Task: estimate the r²SCAN result for yttrium tin selenide (Y2SnSe) (Cmcm, #63).
Answer: cell volume (16 atoms) 414.4 Å³